Task: estimate the r²SCAN result for monoclinic Ti₃TaMo (C2/m).
Answer: magnetic moment 0.0 μB/atom

Q: What does r2SCAN+D3(BJ) give for antimonselite (diantimony triselenide) (ε_biax = -3% in the (100) plane)?
A: The energy relative to the unstrained cell is 12.01 meV/atom and the mean in-plane stress, positive in tension is -2.330 GPa.

Q: What does HSE06 give for rhombohedral GaAl₄P₄As (R3m) (remark: doubtful: it includes the strain energy of another functional's geometry)?
A: The formation energy is -0.7 eV/atom.

Task: estimate the r²SCAN result for tetragonal Y₂ScZn₃ (P4/mmm).
Answer: mean interband ε2 from 800 to 2500 nm 14

Task: estimate the r²SCAN result for tetragonal LaYAu₄ (P4/mmm).
Answer: wavelength (dip in reflectance) 540 nm and reflectance (dip in reflectance) 42 %

Q: What does SOGGA give for monoclinic Mo₁₆AgAu (C2/m) (under uniaxial strain of +1.6% in the [100] direction)?
A: The density of states within about 0.4 eV of the Fermi level is 0.868 states/eV per atom.

Task: estimate the r2SCAN+rVV10 result for monoclinic Ba₆Bi₂SbI₃ (C2/m).
Answer: theoretical least direct gap with spin-orbit coupling 0.88 eV

Task: estimate the r²SCAN result for tetragonal YNi₂P₂ (I4/mmm).
Answer: nearest neighbours (Ni–P) 2.26 Å and nearest neighbours (Y–P) 2.97 Å

Q: What does r2SCAN+rVV10 give for tetragonal KLiHgTe₂ (I4̄m2)?
A: The nearest neighbours (Hg–Te) is 2.86 Å, the nearest neighbours (Li–Te) is 2.86 Å and the nearest neighbours (K–Te) is 3.75 Å.

Q: What does r²SCAN give for cubic Co₂₄Ni₅ (I4̄3m)?
A: The elastic constant (C11) is 343 GPa, the elastic constant (C12) is 146 GPa and the elastic constant (C44) is 43.5 GPa.

Q: What does r²SCAN give for orthorhombic YAuAl₃ (Pnma)?
A: The nearest neighbours (Au–Al) is 2.51 Å and the nearest neighbours (Y–Al) is 3.09 Å.

Q: What does r²SCAN give for tetragonal LaSc₄ (I4/m)?
A: The states at the Fermi level per eV per atom of its element (La 5d) is 1.39, the states at the Fermi level per eV per atom of its element (La 4f) is 0.18 and the states at the Fermi level per eV per atom of its element (Sc 3d) is 1.28.

Task: estimate the HSE06 result for monoclinic BiMnS₂Br (C2/m).
Answer: theoretical band gap 2.5 eV

Task: estimate the r²SCAN result for hexagonal ZrFeC (P6̄2m).
Answer: states at the Fermi level 0.36 per eV per atom

Q: What does r²SCAN give for monoclinic La₂FeRu₂Ni (C2/m)?
A: The density of states within about 0.2 eV of the Fermi level is 0.717 states/eV per atom, the spin polarisation near the Fermi level is -25.81 % and the largest spin moment on one atom is 2.942 μB.

Task: estimate the rSCAN result for ZrIn6 (Fm-3m) (remark: doubtful: it includes the strain energy of another functional's geometry).
Answer: formation energy -0.2 eV/atom

Q: What does PBEsol+SOC give for V2Se3Te (P-6m2)?
A: The density of states within about 0.4 eV of the Fermi level is 0.551 states/eV per atom, the largest spin moment on one atom is 0.954 μB and the largest orbital moment on one atom, in size is 0.014 μB.

Q: What does r2SCAN+rVV10 give for a (111̄)-oriented surface of monoclinic Cd₂Zn₂TeSe₃ (C2) (CdSe-terminated, with ZnSe beneath and, on the other side, Te-terminated, with CdZn beneath)?
A: The mean surface energy is 0.47 J/m² and the mean tensile surface stress averaged over directions is 0.3 N/m.

Task: estimate the r²SCAN result for MgCu2In2 (Pmmn) (remark: metallic, and in good metals electrons carry most of the heat).
Answer: bulk over shear modulus 1.87, longitudinal sound speed 4.39 km/s, transverse sound speed 2.45 km/s, mean sound speed 2.73 km/s, Debye temperature 308 K and minimum lattice thermal conductivity 0.74 W/(m K)

Q: What does BEEF-vdW give for rhombohedral Ba₂SrLa₄O₉ (R3)?
A: The volume is 20 Å³/atom.

Q: What does r²SCAN give for β-niobium hemicarbide?
A: The mean on site force constant (Nb) is 252 N/m and the mean on site force constant (C) is 255 N/m.

Task: estimate the HSEsol result for a (010)-oriented surface of orthorhombic Y₃Zn₂Al₃ (Cmcm) (thickness t = 10.5 Å) (remark: doubtful: it includes the strain energy of another functional's geometry).
Answer: surface energy 1.1 J/m2

Task: estimate the r²SCAN result for BaPdPtSn2 (I-4m2).
Answer: unscreened plasma energy of free electrons 4.67 eV, least unscreened plasma energy over polarisations 4.21 eV, lowest plasmon 11.11 eV, plasmonic quality −ε1/ε2 at 633 nm 0.41, sunlight absorbed by an opaque piece 44 % and daylight through a 10 nm film 47 %

Task: estimate the r2SCAN with HSE06 band edges result for Ba vacancy in Ba4TiN4 (P-1) (site 2i at 0.25 0.73 0.46, in equilibrium with the phases into which the crystal would decompose).
Answer: formation energy with Fermi level in mid gap 1.17 eV

Q: What does r²SCAN give for tetragonal PrCo₄B₄ (P4₂/n) (remark: 4f moments left out)?
A: The log moment slope with log volume is 9.03.

Q: What does r2SCAN with spin–orbit coupling give for holes in C12H21N2NaS (P-1) (remark: The holes are so heavy that they may hop rather than move in bands, which the calculation assumes)?
A: The Seebeck coefficient at 900 K (doping 1e+18 per cm³) is 744 μV/K, the Seebeck coefficient at 900 K (doping 1e+19 per cm³) is 546 μV/K, the Seebeck coefficient at 900 K (doping 1e+20 per cm³) is 347 μV/K and the Seebeck coefficient at 900 K (doping 1e+21 per cm³) is 148 μV/K.

Q: What does r²SCAN give for orthorhombic Y₂ScSbO₇ (Imma)?
A: The quadrupole coupling size (Sb) is 157 MHz and the highest NQR line (Sb) is 46.0 MHz.

Q: What does r²SCAN give for monoclinic TiZrMoSi₆ (P2)?
A: The volume is 15 Å³/atom.

Q: What does r2SCAN with spin–orbit coupling give for orthorhombic Ba₃SnO (Imma) (remark: The undoped crystal's own electrons and holes change the coefficient by 10 μV/K or more up to 10¹⁹ per cm³ at 300 K, up to 10²⁰ at 600 K and up to 10²⁰ at 900 K, and the second set's often at heavier doping and lower temperature too. Those values hang on the gap, and on giving electrons and holes the same relaxation time. r2SCAN can close a real gap)?
A: The undoped Seebeck coefficient with scattering by density of states (300 K) is 32 μV/K, the undoped Seebeck coefficient with scattering by density of states (600 K) is 57 μV/K and the undoped Seebeck coefficient with scattering by density of states (900 K) is 48 μV/K.

Task: estimate the LDA result for the (001) surface of Sc4Zr2Cu8Be12Zn3 (I4/mmm).
Answer: surface energy 2.0 J/m2

Q: What does r2SCAN+rVV10 shifted to the HSE06 gap give for monoclinic PtGeS₃ (C2/m)?
A: The refractive index at long wavelengths is 2.70, the electronic permittivity is 7.30, the refractive index at 589 nm is 2.94, the birefringence at long wavelengths is 0.343, the birefringence at 589 nm is 0.294 and the onset of direct absorption at 1 per μm is 2.49 eV.

Q: What does r²SCAN give for tetragonal Sr₂Pd₄GeSb₃ (P4̄m2)?
A: The states at the Fermi level is 0.52 per eV per atom.